Simulation summary

r²SCAN with HSE06 band edges gives Lu3Ru on amorphous SiO2 (remark: a learned potential made the glass; doubtful) a Schottky barrier to the valence band of 5.935 eV.
r²SCAN with HSE06 band edges predicts that crystalline MoC on amorphous Al2O3 with 7 O/nm² between them (remark: a learned potential made the glass; doubtful) has a Schottky barrier to the valence band of 2.992 eV.
r²SCAN with HSE06 band edges predicts that Ag3Ga on amorphous Al2O3 (remark: a learned potential made the glass; doubtful) has a Schottky barrier to the valence band of 4.34 eV.
r²SCAN with HSE06 band edges predicts that the Ta3Al/a-SiO2 interface (remark: a learned potential made the glass; doubtful) has a Schottky barrier to the valence band of 5.251 eV.